At the GGA-PBEsol level, B5N4Sb (I-4) shows a directionally averaged long-wavelength refractive index of 2.701 and a birefringence Δn (ne − no) of -0.086.
According to GGA-PBEsol, LiMgP (R-3m) has a directionally averaged long-wavelength refractive index of 2.624.